Simulation summary

Calculations on intermetallic Lu2Pt2In (space group P4/mbm, No. 127) with DFT (r2SCAN) yield a density ρ of 13.63 g/cc, a formation energy with respect to competing phases of 26 meV per atom, a cohesive energy Ec of 5.66 eV/atom and a total density of states (TDOS) at EF of 0.52 per eV per atom.
With DFT (r2SCAN), we obtain for intermetallic BaMgSn3 (space group I4mm, No. 107) a density ρ of 5.53 g/cc, a formation energy with respect to competing phases of 73 meV per atom, a cohesive energy Ec of 3.13 eV/atom and a total density of states (TDOS) at EF of 0.38 per eV per atom.
Calculations on the lithium nickel oxide Li3Ni5O10 (space group C2/m, No. 12) with r2SCAN+U yield a density ρ of 4.71 g/cc and a formation energy with respect to competing phases of 67 meV per atom.
With DFT-PBEsol, we obtain for C15 Laves phase TaV2 (+2% biaxial strain in the (001) plane) a density ρ of 10.56 g/cc, an average nearest-neighbor distance ⟨dNN⟩ of 2.617 Å, a minimum first-shell distance around V of 2.488 Å, a longest V–X distance (X = first-shell neighbor) of 2.543 Å and a relative change in the (001) interplanar spacing of -2.470 %.